DFT (r2SCAN) run on SrGa2 (P6/mmm, hexagonal) finished: Drude plasma frequency = 3.9 eV, root-mean-square Fermi velocity = 0.62 ×10⁶ m/s, spin-summed density of states at the Fermi energy = 0.39 per eV per atom, electron-phonon coupling parameter λep = 0.35, transport electron-phonon coupling constant = 0.37, phonon energy at which the cumulative transport electron-phonon coupling reaches half its total = 12 meV
DFT (r2SCAN) run on Sc4Bi3Te (Cmmm, orthorhombic) finished: Drude plasma frequency in the a direction = 3.2 eV, plasma energy ħω_p in the b direction = 3.2 eV, Drude plasma energy ħω_p in the c direction = 3.2 eV
DFT (r2SCAN) run on LaCuGe2 (Cmcm) finished: Drude plasma frequency = 3.6 eV, root-mean-square Fermi velocity = 0.60 ×10⁶ m/s, spin-summed density of states at the Fermi energy = 0.27 per eV per atom, electron-phonon coupling parameter λep = 0.40, transport electron-phonon coupling constant = 0.41, phonon energy at which the cumulative transport electron-phonon coupling reaches half its total = 11 meV
DFT (r2SCAN) run on SrGaSi (P-6m2, hexagonal) finished: Drude plasma frequency in the a direction = 4.6 eV, Drude plasma energy ħω_p in the c direction = 3.0 eV
DFT (r2SCAN) run on HoPtSi (Pnma, orthorhombic) finished: Drude plasma frequency in the a direction = 3.5 eV, plasma energy ħω_p in the b direction = 5.1 eV, Drude plasma energy ħω_p in the c direction = 3.9 eV
DFT (r2SCAN) run on TmPdIn (P-62m, hexagonal) finished: Drude plasma frequency = 4.0 eV, root-mean-square Fermi velocity = 0.41 ×10⁶ m/s, spin-summed density of states at the Fermi energy = 0.74 per eV per atom, electron-phonon coupling parameter λep = 0.62, transport electron-phonon coupling constant = 0.64, phonon energy at which the cumulative transport electron-phonon coupling reaches half its total = 9.9 meV
DFT (r2SCAN) run on Ni2B (I4/mcm) finished: Drude plasma frequency in the a direction = 4.7 eV, Drude plasma energy ħω_p in the c direction = 5.8 eV
DFT (r2SCAN) run on Zr2GeSiTe2 (P-4m2, tetragonal) finished: Drude plasma frequency = 3.4 eV, root-mean-square Fermi velocity = 0.70 ×10⁶ m/s, logarithmic moment ωln of the Eliashberg function = 20 meV, α²F(ω)/ω-weighted RMS phonon energy = 25 meV, λ⟨(ħω)²⟩ = 120 meV², energy below which phonons contribute 50% of the EPC constant λ = 24 meV